## tetragonal Cs₂RuBr₆ [I4/mmm]
r2SCAN+rVV10 results
magnetic moment: 0.0 μB per atom

## trigonal diniobium carbide [P3̄m1]
rev-vdW-DF2 results
magnetic moment: 0.0 μB per atom

## tetragonal Ni₂TeS [P4/nmm]
r2SCAN+rVV10 results
magnetic moment: 0.0 μB per atom

## B2O3 [Pbcn]
r2SCAN meta-GGA results
magnetic moment: 0.0 μB per atom